Simulation summary

## WNi<sub>6</sub>Zn (P4/mmm)
DFT-r2SCAN results
L*: 84
CIELAB a*: 2
CIE 1976 b* coordinate: 0.00
CIELAB chroma C*: 2

## MnSn<sub>2</sub> (I4/mcm)
DFT-r2SCAN results
L*: 85
CIELAB a*: 0.00
CIE 1976 b* coordinate: 5
CIELAB chroma C*: 5